formula; space group; method; remark; result
Al5P2As2Sb; R3m, No. 160; DFT (LDA); -; "unit cell volume (hexagonal axes) 680.1 Å³; number of formula units Z 3; volume per atom 22.67 Å³"
Ba2ZnO3; Immm, No. 71; DFT (r2SCAN); -; unit cell volume (12 atoms) 211.0 Å³
Ca3AsBr3; Pm-3m, No. 221; DFT (r2SCAN); -; unit cell volume (7 atoms) 207.8 Å³
NaSrGaH6; F-43m, No. 216; r2SCAN+rVV10; -; "unit cell volume 541.1 Å³; number of formula units Z 4"
Ga7P6As; Imm2, No. 44; GFN1-xTB (tight binding); -; unit cell volume (28 atoms) 635.3 Å³
vanadium diboride; R-3m, No. 166; DFT (r2SCAN); -; unit cell volume (hexagonal axes, 18 atoms) 149.0 Å³
TiO2(B); C2/m; DFT-PBEsol; -; "unit cell volume 284.3 Å³; number of atoms in the cell 24"
NaPaGeO5; C2/c, No. 15; DFT (r2SCAN); -; "unit cell volume (32 atoms) 484.8 Å³; volume per atom 15.15 Å³"
aluminum niobate; Cmmm, No. 65; MACE-MPA-0+D3(BJ) (machine-learned potential); -; unit cell volume (12 atoms) 126.1 Å³
RbCoO2; I-42d, No. 122; hybrid DFT (HSE06); -; "unit cell volume 260.3 Å³; number of formula units Z 4"
TaCo3B2; P6/mmm, No. 191; DFT (r2SCAN); -; "unit cell volume 57.92 Å³; number of formula units Z 1; volume per atom 9.653 Å³"
Mn2CuCoSe4; P-42m, No. 111; DFT-PBEsol; doubtful; "unit cell volume 169.1 Å³; number of formula units Z 1"
RhRu2Al3; P4/mmm, No. 123; PET-OMat-S (machine-learned potential); -; "unit cell volume 81.23 Å³; number of formula units Z 1"
Eu5Ni2B6; R-3m, No. 166; PBE+U; -; unit cell volume (hexagonal axes, 39 atoms) 676.3 Å³
Nb2IrCo5; Amm2, No. 38; rev-vdW-DF2; -; unit cell volume (16 atoms) 197.9 Å³
AuPdIn2; Pm, No. 6; hybrid DFT (HSE06); -; "unit cell volume (Z = 1) 77.88 Å³; volume per atom 19.47 Å³"
Ba2Ac6N7; R-3m, No. 166; DFT (r2SCAN); -; "unit cell volume (hexagonal axes) 1077 Å³; number of atoms in the cell 45; volume per atom 23.94 Å³"
rock-salt LuS; Fm-3m; rev-vdW-DF2; -; "unit cell volume 152.1 Å³; number of formula units Z 4"
Ba2Ir2RhAuB4; C222; PET-OMat-S (machine-learned potential); -; "unit cell volume 363.6 Å³; number of atoms in the cell 20"
Al2Ga2SnAs2Se; C2, No. 5; DFT-PBEsol; -; "unit cell volume (16 atoms) 394.9 Å³; volume per atom 24.68 Å³"
CoAg3Cu2; C2/m; DFT (r2SCAN); -; unit cell volume (12 atoms) 174.7 Å³
Rb2Sr(SeO4)2; R-3m, No. 166; DFT (r2SCAN); -; "unit cell volume (hexagonal axes) 631.8 Å³; number of atoms in the cell 39"
HgZn3SeSTe2; Cm; r2SCAN+SOC; -; unit cell volume (16 atoms) 419.4 Å³
K3Mg2H7; I4/mmm, No. 139; DFT (r2SCAN); -; unit cell volume (24 atoms) 344.4 Å³